First-principles data

ordered ZnTe0.125Se0.875 (F-43m) / r2SCAN / gravimetric heat capacity (T = 300 K): 0.318 kJ/(kg K)
luzonite Ga0.75Al0.25As / r2SCAN / gravimetric heat capacity (T = 300 K): 0.343 kJ/(kg K)
ordered Ga0.75Al0.25P (P-43m) / r2SCAN / gravimetric heat capacity (T = 300 K): 0.477 kJ/(kg K)
ordered ZnTe0.5Se0.5 (I-42d) / r²SCAN+rVV10 / gravimetric heat capacity (T = 300 K): 0.284 kJ/(kg K)
zinc-blende cadmium selenide (F-43m) / r²SCAN+rVV10 / gravimetric heat capacity (T = 300 K): 0.252 kJ/(kg K)
ordered Mg0.125Zn0.875Se (F-43m) / r2SCAN / gravimetric heat capacity (T = 300 K): 0.341 kJ/(kg K)
zircon scandium vanadate / r2SCAN / gravimetric heat capacity (T = 300 K): 0.692 kJ/(kg K)
hexagonal Al4SiC4 / r2SCAN / gravimetric heat capacity (T = 300 K): 0.786 kJ/(kg K)
ZnAl4As4Se (R3m) / r2SCAN / gravimetric heat capacity (T = 300 K): 0.406 kJ/(kg K)